Formula; Space group; Functional; Result
calcite (calcium carbonate); -; r2SCAN+D3; "cell volume (hexagonal axes) 363.9 Å³; number of formula units Z 6"
monoclinic lanthanum lead iodide La2PbI2; C2/m, monoclinic; MACE-MPA-0+D3(BJ) (machine-learned potential); "cell volume 389.0 Å³; number of atoms in the cell 10"
monoclinic lanthanum copper germanide La3Cu2Ge4; C2/m, monoclinic; MACE-MPA-0 (machine-learned potential); cell volume (18 atoms) 410.8 Å³
monoclinic ordered ZnS0.75Te0.125Se0.125; Pm, monoclinic; PBEsol; "cell volume 329.1 Å³; number of atoms in the cell 16"
monoclinic Al2BGaN4; Cm, monoclinic; SevenNet-l3i5 (machine-learned potential); "cell volume 155.5 Å³; number of formula units Z 2; volume per atom 9.717 Å³"
CaPd5Sb3; Cmcm; r2SCAN; cell volume (Z = 4) 755.6 Å³
β-MoB; Cmcm; PET-OMAD-S (machine-learned potential); cell volume (Z = 4) 81.35 Å³
K2NiF4-type O4Sr2Zr; -; PET-MAD-S 1.6 (machine-learned potential); "cell volume 216.5 Å³; number of atoms in the cell 14; volume per atom 15.47 Å³"